Calculated properties

InNbO4(110) with a LiCl(100) overlayer, lattice match 2 by r2SCAN+rVV10 with HSE06 band edges -> valence offset (film less substrate) 0.867 eV, conduction offset (film less substrate) 3.89 eV
Ca3Rh (C2/m) by vdW-DF-cx -> calculated band gap 0.00 eV
CuIn3Sb2Te2 (No. 115) by r2SCAN+rVV10 -> volume 32.2 Å³ per atom
SrYF5 (C2/c), S on F's site, site 4e at 0 0.88 0.25 by r2SCAN with HSE06 band edges (remark: further charges may be stable) -> unpaired electrons (charge +3) 0.00, unpaired electrons (charge +1) 0.00, unpaired electrons (charge 0) 1, unpaired electrons (charge -1) 0.00
SrNiPdSi (strontium nickel palladium silicide) (No. 186) by WC -> calculated band gap 0.00 eV
BaCuPS4 (No. 82) by r2SCAN -> energy of formation -0.98 eV per atom
UHCl2 (P63/mmc) by r2SCAN+rVV10 -> sizes of spin moments (with spin-orbit coupling, U) 2.16 μB
Ni3AuO (nickel gold oxide) (No. 221) by r2SCAN (remark: metallic, and in good metals electrons carry most of the heat) -> bulk over shear modulus 2.55, longitudinal sound speed 4.48 km/s, transverse sound speed 2.27 km/s, mean sound speed 2.55 km/s, Debye temperature 335 K, minimum lattice thermal conductivity 0.98 W/(m K)
intermetallic Cd3Dy (No. 139), +2.4% uniaxial strain along [110] by v2-sregTM -> density of states within about 0.4 eV of the Fermi level 1.007 states/eV per atom
AlVO4 (aluminum vanadium oxide) (No. 227) by LDA (remark: doubtful: it includes the strain energy of another functional's geometry) -> energy of formation -2.83 eV per atom
MnFeSi (manganese iron silicide) (No. 156) by r2SCAN -> mean Bader charge (Mn) 0.24 e, mean Bader charge (Fe) -0.36 e, mean Bader charge (Si) 0.13 e
intermetallic BaScZn (No. 123) by PET-MAD-S 1.6 (machine-learned potential) -> elastic constant C44 19.97 GPa, Poisson's ratio (Hill average) 0.276, longitudinal speed of sound in a polycrystal 3.425 km/s, transverse speed of sound in a polycrystal 1.905 km/s, elastic Debye temperature 204.9 K